[DFT-HSE06] EuPaO4 [R-3m]: calculated E_g = 3.78 eV
[GAM] ordered InP0.6Sb0.4 [Imm2]: formation enthalpy = -0.02 eV atom⁻¹
[SG4] Sb2STe2 [P2/m], nanosheet, 2L: surface EA = 4.61 eV
[r2SCAN+U] RbVCl2F [P4/mmm]: net magnetic moment μ = 0.00 μB per atom
[DFT-HSE06] ScFe2CoC [P4/mmm] (remark: doubtful: the cell is unstable against strain in DFT): single-crystal elastic constant C11 = 187.7 GPa, single-crystal elastic constant C12 = 52.29 GPa, single-crystal elastic constant C13 = 79.16 GPa, single-crystal elastic constant C33 = 256.1 GPa, single-crystal elastic constant C44 = -198.2 GPa
[HSE06, without spin-orbit coupling] Li3TbP2 [P-3m1] (remark: 4f levels left out): calculated photodiode E_g = 0.73 eV
[r2SCAN+rVV10] MgZn2Cl6 [Ibam]: ΔE_hull = 57 meV per atom, cohesive energy = 3.09 eV atom⁻¹, volumetric mass density = 2.56 g/cm³
[DFT-r2SCAN] La2Ni3ZnSi4 [P-4m2]: reflectance at 450 nm = 46 %, reflectance at 550 nm = 43 %, reflectance at 633 nm = 46 %, reflectance at 650 nm = 47 %